DFT results

Compound & Space group & Case & Theory & Remark & Result & measured \\
\hline
Y$_{2}$ScAs$_{3}$ & P$\bar{3}$m1, #164 & - & r2SCAN & - & K$_{0}$ 84 GPa & - \\
MgCoSb & R$\bar{3}$m, #166 & - & r2SCAN & - & magnitude of e²qQ/h at the Co site 5.98 MHz; highest NQR transition frequency for Co 1.27 MHz & - \\
La3CoWO6S3 & P63/m & substitutional Mg impurity at the La site, under the most favorable growth conditions for the defect & r2SCAN with HSE06 band edges & further charges may be stable & formation energy ΔE$_{f}$ with the Fermi level at the center of the bandgap 1.48 eV & - \\
YAG (Y3Al5O12) & Ia-3d & - & r2SCAN0 & - & Debye temperature (Θ$_{D}$) 765 K & Debye temperature = 750 K (single crystal) \\
Ca$_{3}$Ni$_{4}$In$_{4}$ (100) & I$\bar{4}$3m, #217 & top layer 2 In, then 2 Ni & r2SCAN & - & surface relaxation Δz of the outer In atoms (relative to the slab center, outward positive) 0.09 Å & - \\
Fe3B7O13I & F-43c & - & r2SCAN+U & - & calculated minimum direct band gap 3.22 eV; calculated band gap including spin-orbit coupling 3.20 eV & - \\
N$_{2}$H$_{3}$I$_{3}$ & P2$_{1}$/m, #11 & - & r2SCAN+rVV10 shifted to the HSE06 gap & - & refractive index at 589 nm at 37° to the c axis 2.59; index of refraction along b at a wavelength of 589 nm 2.96; refractive index at 589 nm for light polarized at 29° to a 3.04 & - \\
YScSbSe & R3m & - & r2SCAN+rVV10 & - & imaginary dielectric function ε$_{2}$ (interband only) at 0.5 eV 1.5; imaginary dielectric function ε$_{2}$ (interband only) at 0.75 eV 10; imaginary dielectric function ε$_{2}$ (interband only) at 1 eV 17; imaginary dielectric function ε$_{2}$ (interband only) at 1.25 eV 18; imaginary dielectric function ε$_{2}$ (interband only) at 1.5 eV 15; imaginary dielectric function ε$_{2}$ (interband only) at 2 eV 12 & - \\
cubic TmAu(110)/orthorhombic Sr$_{3}$GeO(100) interface & - & - & r2SCAN+rVV10 & this method failed a lab check: work of separation & work of separation W$_{sep}$ 1.08 J/m² & - \\
Ag$_{2}$CdGeS$_{3}$Se & Cm, #8 & - & HSEsol & - & cell volume per atom 23.1 Å³/atom & - \\
Pd$_{3}$Au$_{2}$ & P2$_{1}$/m, #11 & - & r2SCAN & - & calculated band gap including spin-orbit coupling 0.00 eV & - \\
Ag$_{2}$Ru$_{2}$O$_{7}$ & C2/m, #12 & - & r2SCAN & - & average on-site harmonic force constant for silver 77 N/m; average on-site harmonic force constant for ruthenium 701 N/m; average on-site harmonic force constant for oxygen 210 N/m & - \\
LaAgOS & Pcca & - & r2SCAN & - & V$_{zz}$ at the O nucleus 0.66 ×10²¹ V/m²; (V$_{xx}$ − V$_{yy}$)/V$_{zz}$ at the O site 0.33; magnitude of e²qQ/h at the O site 0.406 MHz; highest NQR transition frequency for O 0.119 MHz; V$_{zz}$ at the S nucleus -5.92 ×10²¹ V/m²; (V$_{xx}$ − V$_{yy}$)/V$_{zz}$ at the S site 0.94 & - \\
La2Zr2O7 & C2/m & La on Zr's site & r2SCAN with HSE06 band edges & - & ZPL position for electron capture by a center of charge 0 4.17 eV; Franck–Condon relaxation energy on electron trapping by the 0 charge state 1.47 eV; average phonon energy ⟨ħω⟩ for electron trapping at a defect of charge 0 54 meV; HR factor S, lower limit (e⁻ capture, charge state 0) 27.5; classical activation energy for non-radiative electron capture by a centre of charge 0 1.24 eV; emission peak energy for radiative electron capture in charge state 0 2.70 eV & - \\
tetragonal Nb$_{5}$Ge$_{3}$(110)/orthorhombic ZrO$_{2}$(110) interface & - & - & r2SCAN+rVV10 & - & shortest interatomic distance across the interface 2.01 Å; interface dipole barrier 1.36 eV & - \\
hexagonal perovskite barium nickel trioxide & - & Y on the Ba site & r2SCAN with HSE06 band edges & - & emission linewidth at 300 K for hole capture by the 0 charge state 0.58 eV & - \\
CsKPdCl$_{4}$ & Pmmm, #47 & - & HSE06 & - & calculated direct band gap 3.241 eV & - \\
triclinic bikitaite (LiAlSi$_{2}$O$_{6}$·H$_{2}$O) & - & - & r2SCAN shifted to the HSE06 gap & - & direct absorption onset at α = 1 μm⁻¹ 7.91 eV; calculated offset of the absorption onset above the band gap 1.08 eV; direct absorption onset at α = 10 μm⁻¹ 8.65 eV; linear absorption coefficient (direct transitions, 589 nm) 0.00 per μm; photovoltaic efficiency limit of a 0.5 μm film from direct optical transitions 0.0 % & - \\
Sr$_{3}$LaIr$_{8}$ & R3m, #160 & - & r2SCAN & - & ρλ along the worst axis 19.8 ×10⁻¹⁶ Ω m²; spin polarisation of the current 23 % & - \\
LiY$_{4}$Ru$_{3}$ & P4/mmm, #123 & - & r2SCAN & - & ρλ along the worst axis 20.2 ×10⁻¹⁶ Ω m² & - \\
HfRu$_{2}$Si$_{2}$ & I4/mmm, #139 & - & r2SCAN & - & basal-plane resistivity due to electron-phonon scattering at 300 K 26.54 uOhm cm; phonon-induced electrical resistivity in the c direction at 300 K 14.11 uOhm cm; electron-phonon coupling parameter 0.438; electron mean free path (EMFP) at 300 K 6.700 nm & - \\
HfTa3C4 & R-3m & - & r2SCAN & - & magnetic moment per atom 0.00 Bohr magnetons per atom & - \\
zinc fluorotitanate & R$\bar{3}$, #148 & p-type transport & r2SCAN with spin–orbit coupling & - & maximum PF/τ at 300 K 33 ×10¹⁰ W/(m K² s); maximum PF/τ at 600 K 43 ×10¹⁰ W/(m K² s); maximum PF/τ at 900 K 42 ×10¹⁰ W/(m K² s) & - \\
KCu4AsS4 & P21 & Ba on K's site, in the growth that favours it most & r2SCAN with HSE06 band edges & further charges may be stable & energy of formation for net charge +1 with the electron chemical potential at the VBM -0.42 eV; energy of formation for net charge 0 with the electron chemical potential at the VBM 1.32 eV; energy of formation for net charge -1 with the electron chemical potential at the VBM 2.96 eV & - \\